Computed values

With r2SCAN meta-GGA, we obtain for tetragonal BCo₂LaP (space group I4mm, no. 107) a ρλ along the worst axis of 18.1 ×10⁻¹⁶ Ω m².

With r2SCAN meta-GGA, we obtain for orthorhombic AgSn₂Sr₃ (space group Pnma, no. 62) a ρλ along the worst axis of 87.2 ×10⁻¹⁶ Ω m².

With r2SCAN+U, we obtain for trigonal CrO₉Sb₂Sr₃ (space group P-3m1, no. 164) a ρλ along the worst axis of 72.9 ×10⁻¹⁶ Ω m² and a spin polarization of the current of 11 %.

Calculations on orthorhombic PdSiSm (space group Pnma, no. 62) with r2SCAN meta-GGA yield a ρλ along the worst axis of 23.0 ×10⁻¹⁶ Ω m².

With r2SCAN meta-GGA, we obtain for tetragonal Fe₂Rh₃ (space group I4/mmm, no. 139) a ρλ along the worst axis of 22.4 ×10⁻¹⁶ Ω m² and a spin polarization of the current of 66 %.

Calculations on monoclinic BIr₂La₂Si₂ (space group C2/m, no. 12) with r2SCAN meta-GGA yield a ρλ along the worst axis of 58.9 ×10⁻¹⁶ Ω m².

Calculations on IrPtZn4Ge2 (space group P-6m2) with r2SCAN meta-GGA yield a ρλ along the worst axis of 137 ×10⁻¹⁶ Ω m².

With r2SCAN+rVV10, we obtain for monoclinic AuBaBi₂Pd (space group P2₁/m, no. 11) a ρλ along the worst axis of 41.3 ×10⁻¹⁶ Ω m².

With r2SCAN meta-GGA, we obtain for CaScAu4Al2 (space group R-3m) a ρλ along the worst axis of 17.3 ×10⁻¹⁶ Ω m².

With r2SCAN meta-GGA, we obtain for monoclinic Ag₆Al₃Zn (space group P2₁/m, no. 11) a ρλ along the worst axis of 16.5 ×10⁻¹⁶ Ω m².

With r2SCAN meta-GGA, we obtain for CaFe2Al2B (space group P4/mmm) a ρλ along the worst axis of 29.2 ×10⁻¹⁶ Ω m².

With r2SCAN meta-GGA, we obtain for Nb2V5W2 (space group P-1) a ρλ along the worst axis of 13.5 ×10⁻¹⁶ Ω m².

With r2SCAN meta-GGA, we obtain for LaZnSnH (space group P4/nmm) a ρλ along the worst axis of 121 ×10⁻¹⁶ Ω m².

With r2SCAN meta-GGA, we obtain for Y4Ru2Rh (space group R-3m) a ρλ along the worst axis of 16.8 ×10⁻¹⁶ Ω m².

With r2SCAN meta-GGA, we obtain for tetragonal CaFe₄Sn₆ (space group I-42m, no. 121) a ρλ along the worst axis of 80.0 ×10⁻¹⁶ Ω m².

With r2SCAN meta-GGA, we obtain for orthorhombic Al₄FeIrY₂ (space group Amm2, no. 38) a ρλ along the worst axis of 38.5 ×10⁻¹⁶ Ω m².

With r2SCAN meta-GGA, we obtain for orthorhombic AgCoLa₃ (space group Pnma, no. 62) a ρλ along the worst axis of 41.7 ×10⁻¹⁶ Ω m².

Calculations on tetragonal Ag₄Bi₃InSr₂ (space group P-4m2, no. 115) with r2SCAN+rVV10 yield a ρλ along the worst axis of 111 ×10⁻¹⁶ Ω m².

Calculations on tetragonal Pt₄Si₃TaY₂ (space group P-4m2, no. 115) with r2SCAN meta-GGA yield a ρλ along the worst axis of 43.3 ×10⁻¹⁶ Ω m².

Calculations on monoclinic Ca₅Cu₄Mg (space group C2/m, no. 12) with r2SCAN meta-GGA yield a ρλ along the worst axis of 22.0 ×10⁻¹⁶ Ω m².

Calculations on MgNiIn (space group P21/m) with r2SCAN meta-GGA yield a ρλ along the worst axis of 21.2 ×10⁻¹⁶ Ω m².

With r2SCAN meta-GGA, we obtain for ScZr4N5 (space group I4/m) a ρλ along the worst axis of 10.0 ×10⁻¹⁶ Ω m².

With r2SCAN meta-GGA, we obtain for orthorhombic C₄La₂Ru (space group Ibam, no. 72) a ρλ along the worst axis of 134 ×10⁻¹⁶ Ω m².

Calculations on tetragonal Hf₂Ni₉Sc (space group P4/mmm, no. 123) with r2SCAN meta-GGA yield a ρλ along the worst axis of 25.2 ×10⁻¹⁶ Ω m² and a spin polarization of the current of 0.0 %.